Simulation summary

MS-B86bl gives zirconium disilicide (ZrSi2) [Cmcm] (+3% uniaxial strain along [100], other dimensions held) a density of states within about 0.2 eV of the Fermi level of 0.266 states/eV per atom, an energy relative to the unstrained cell of 10.72 meV/atom and a uniaxial stress, positive in tension of 6.703 GPa. GGA-PBEsol gives a (100) slab of intermetallic NbRh5 [Cmmm] (5.7 Å film) a density of states within about 0.2 eV of the Fermi level of 1.495 states/eV per atom. MS2 gives ScNbC2 (scandium niobium carbide) [R-3m] (on the lattice of TiNbC2) a density of states within about 0.2 eV of the Fermi level of 0.138 states/eV per atom. r2SCAN+D3(BJ) predicts that a sheet of GeSeTe [C2/m] (2 layers) has a density of states within about 0.2 eV of the Fermi level of 0.419 states/eV per atom. SCAN predicts that intermetallic VFe [Imma] (remark: doubtful) has a density of states within about 0.2 eV of the Fermi level of 0.753 states/eV per atom, a mean Fermi velocity of 3.184 10⁵ m/s, a spin polarisation near the Fermi level of 28.08 % and a largest spin moment on one atom of 2.286 μB. When VFe (Pm-3m) is measured, the ordered moment is 0.9 μB (for Fe, ordered alloy, sublattice average, slight atomic disorder, neutron diffraction). BEEF-vdW gives intermetallic MgVRh4Ga2 [P4/mmm] a density of states within about 0.2 eV of the Fermi level of 0.791 states/eV per atom, a spin polarisation near the Fermi level of 54.43 %, a largest spin moment on one atom of 0.660 μB, a magnetocrystalline anisotropy (positive for an easy axis) of 0.032 meV/atom, a magnetocrystalline anisotropy per volume (positive for an easy axis) of 0.358 MJ/m³ and an orbital moment of the most magnetic element of -0.009 μB. DFT-LDA predicts that Nb2TaVC4 (niobium tantalum vanadium carbide) [R-3m] has a density of states within about 0.2 eV of the Fermi level of 0.425 states/eV per atom. GGA-PBEsol predicts that Ru2B3 (ruthenium boride) [P63/mmc] (at 5 GPa) has a density of states within about 0.2 eV of the Fermi level of 0.195 states/eV per atom. vdW-DF2 gives intermetallic Cs3Rb3Bi2 [P3m1] (+1.6% biaxial strain in the (0001) plane) a density of states within about 0.2 eV of the Fermi level of 0.795 states/eV per atom. PBEsol+SOC predicts that intermetallic NiAu2In [P4/mmm] (on the lattice of PdAu2In) has a density of states within about 0.2 eV of the Fermi level of 0.607 states/eV per atom and a largest spin moment on one atom of 0.001 μB. MS1 gives TiMo2Ir [F-43m] a density of states within about 0.2 eV of the Fermi level of 0.737 states/eV per atom and a mean Fermi velocity of 3.539 10⁵ m/s. rSCAN predicts that InCuSb (indium copper antimonide) [F-43m] (remark: doubtful) has a density of states within about 0.2 eV of the Fermi level of 0.396 states/eV per atom and a mean Fermi velocity of 10.29 10⁵ m/s. r²SCAN predicts that Cu6AlGe [P4/mmm] (on the lattice of Cu6InGe) has a density of states within about 0.2 eV of the Fermi level of 0.302 states/eV per atom. GGA-PBEsol gives CaLu2Au3 [P4/mmm] a density of states within about 0.2 eV of the Fermi level of 0.584 states/eV per atom, a shear modulus (Hill average) of 26.09 GPa, a Young's modulus (Hill average) of 70.78 GPa, an elastic constant C11 of 99.08 GPa, an elastic constant C12 of 75.99 GPa and an elastic constant C13 of 66.95 GPa. GW (G₀W₀@PBEsol) gives L10 iron platinum [P4/mmm] (at 3 GPa) a density of states within about 0.2 eV of the Fermi level of 0.689 states/eV per atom and a spin polarisation near the Fermi level of -51.30 %. GGA-PBEsol predicts that a (001) slab of Y2Ge3 (yttrium germanide) [Immm] (8.3 Å film) has a density of states within about 0.2 eV of the Fermi level of 0.593 states/eV per atom.